monoclinic FeCu₂F₆ [P2₁/c] by r2SCAN+U shifted to the HSE06 gap → zero-frequency electronic refractive index 2.07, electronic dielectric constant 4.27, long-wavelength Δn 0.506, birefringence at a wavelength of 589 nm 1.128, threshold energy for direct absorption of 1 per micrometer 1.48 eV, calculated absorption onset energy minus bandgap 0.00 eV
tetragonal AuCs₂ICl₆ [I4/mmm] by r2SCAN+rVV10 shifted to the HSE06 gap → zero-frequency electronic refractive index 3.37, electronic dielectric constant 11.4, long-wavelength Δn 1.994, birefringence at a wavelength of 589 nm 0.374, threshold energy for direct absorption of 1 per micrometer 0.83 eV, calculated absorption onset energy minus bandgap 0.10 eV